Simulation summary

Pm-3m TiIr3(100) on Cm InGa3N4(010) [wurtzite (11-20)] by r2SCAN+rVV10 (remark: this method failed a lab check: work of separation) -> work per unit area to separate the interface into two free surfaces 3.68 J/m²
Al1 As4 In3 (P-43m), substitutional Cr impurity at the In site by r2SCAN+rVV10 with HSE06 band edges -> ε(+/0) − E<sub>v</sub> 0.31 eV, E<sub>c</sub> − ε(+/0) 0.73 eV, ε(0/−) − E<sub>v</sub> 0.73 eV, E<sub>c</sub> − ε(0/−) 0.30 eV
K1 Nb1 O8 P2 (P2<sub>1</sub>/c) by r²SCAN -> Bader partial charge averaged over K sites 0.91 e, Bader partial charge averaged over Nb sites 2.91 e, Bader partial charge averaged over P sites 3.89 e, Bader partial charge averaged over O sites -1.45 e
Ba2 Hf1 S4 (I4/mmm) by r2SCAN+rVV10 -> absolute value of the nuclear quadrupole coupling constant of hafnium 220 MHz, Hf NQR frequency ν<sub>NQR</sub> (highest line) 47.1 MHz